Computed values

MS-B86bl predicts that FeCoPd6 (P4/mmm) has a net spin moment of 0.92 Bohr magnetons per atom.
r2SCAN predicts that PdAg5Zn6 (Immm) has a volume per atom of 15.2 Å3/atom.
HSE06 predicts that C10H14DyN3O10 (#2) (remark: 4f levels left out) has a theoretical smallest direct gap of 3.50 eV.
r²SCAN+U gives NbVF6 (#225) a mean Bader effective charge QB of Nb of 2.71 e, a mean Bader effective charge QB of V of 1.74 e and a mean Bader effective charge QB of F of -0.74 e.
PBEsol gives LuC8 (#191) a lowest optical phonon frequency at Γ (imaginary shown as negative) of 142.1 1/cm.
r²SCAN+rVV10 gives a-Hf0.46Zr0.29Ba0.25O1.75 (remark: a learned potential made the glass) a minimum thermal conductivity κ_min at 300 K from the Cahill model of 0.75 W/m-K, a Cahill minimum lattice thermal conductivity κ_min at high temperature of 0.80 W/m-K, a longitudinal acoustic (LA) sound velocity vLA of 4.30 km s⁻¹ and a transverse acoustic velocity of 2.24 km s⁻¹.
r²SCAN+rVV10 with HSE06 band edges gives interstitial Cl in Hg3Se2Cl2 (I213) (in the growth that favours it most) a formation energy at the VBM for charge state +1 of -0.17 eV and a formation energy at the VBM for charge state -1 of 4.03 eV.
HSE06 gives Cd2OS (Pna21) a ΔEf of -0.88 eV atom⁻¹.
r2SCAN gives AgZrGe2O7 (#5) an antiferromagnetic ordering temperature of 14 K, a TMF of 23 K and a θCW of -29 K.
r²SCAN+rVV10 gives pyrite-type CdSe2 a phononic thermal conductivity κph parallel to the crystallographic a axis at 300 K from the BTE at the r2SCAN level of 1.71 W/m-K, a lattice thermal conductivity along the b axis at 300 K (BTE, r2SCAN) of 1.71 W/m-K, a c-axis κ_lat at 300 K from first-principles Boltzmann transport (r²SCAN) of 1.71 W/m-K, a r2SCAN BTE mean free path Λ50 at 50% thermal conductivity accumulation at 300 K of 25.3 nm, a Tr(κL)/3 of the isotopically pure material at 300 K (BTE, r2SCAN functional) of 1.71 W/m-K and a 4ph scattering rate Γ_4ph normalised by the total rate for heat-carrying modes at 300 K (BTE with r2SCAN force constants) of 11.0 %.
r²SCAN+rVV10 with HSE06 band edges predicts that the point defect La_Ba in Ba2BiInSe5 (#36) (position 4a, x/a = 0, y/b = 0.11, z/c = 0) has a (+/0) level relative to the valence band maximum of 1.77 eV and a (+/0) level's depth below the conduction band minimum of 0.01 eV.
r²SCAN+U+rVV10 gives FeZrBr7 (#7) an electron effective mass m* of 33.00 m_e.
r2SCAN predicts that Cs2Pd2PtSe4 (#69) has a total (electronic + ionic) dielectric constant of 9.3.
PBEsol gives WNbSi4 (#129) a density of electronic states g(E) within roughly 0.4 eV on either side of the Fermi level of 0.235 states/eV per atom, a G_VRH of 168.0 GPa, a Young's modulus E in the Hill approximation of 396.6 GPa, a C11 of 338.5 GPa, a C12 of 150.3 GPa and a C13 of 104.5 GPa.
r2SCAN predicts that Y4ZrZn5 (#123) has a Fermi-level density of states of 0.76 per eV per atom.
r2SCAN gives ZrPtSi2 (#63) a plasma energy ħω_p of 3.30 eV, a root-mean-square Fermi velocity of 6.43 ×10⁵ m/s, a ρλ of 30.7 ×10⁻¹⁶ Ω m², a plasma frequency along the direction where it is lowest of 2.82 eV, a max. plasma freq. of 3.70 eV and a ρ0λ along the best axis of 24.8 ×10⁻¹⁶ Ω m².
r²SCAN + SOC gives Sc2TeO6 (scandium tellurate) (#150) a magnitude of the valence-band spin splitting of 0.00 meV and a conduction-electron spin splitting of 0.00 meV.
r²SCAN+U predicts that Ni5O8 (#166) has a mean on-site interatomic force constant (IFC) for Ni of 444 N/m and a mean on-site interatomic force constant (IFC) for O of 257 N/m.
r2SCAN gives thiogallate-type cadmium thioaluminate a ΔEf of -1.16 eV atom⁻¹.
PET-MAD-S 1.6 (machine-learned potential) gives V2Al (#63) a lowest optical phonon frequency at Γ (imaginary shown as negative) of 158.9 1/cm.
r2SCAN predicts that CuGaGeS4 (#82) (T = 600 K) has a 50% quantile of the κL-weighted phonon frequency distribution for a 100 nm grain size of 55 1/cm and a 90% quantile of the κL-weighted phonon frequency distribution for a 100 nm grain size of 82 1/cm.
r2SCAN gives La2ScNi9 (R-3m) a maximum local spin magnetic moment μ_spin within a sphere of 0.38 μ_B.
PBEsol gives Mg3IrAu2 (#123) an in-plane ρλ product of 13.09 10⁻¹⁶ Ω m², a ρλ product along [001] of 11.24 10⁻¹⁶ Ω m², a Poisson's ratio (Voigt–Reuss–Hill average) of 0.317, a speed of sound (longitudinal, polycrystalline) of 3.894 km s⁻¹, a transverse elastic wave velocity in the polycrystal of 2.014 km s⁻¹ and a ΘD (elastic) of 264.6 K.
r2SCAN predicts that CaSc2Pd4Zn (#166) has a modulus of rigidity (G) of 24.2 GPa, a Young's modulus of 64.9 GPa, a negative ratio of transverse to axial strain of 0.34, a theoretical density of 7.18 g/cc, a B of 53.5 GPa and an AU of 1.4.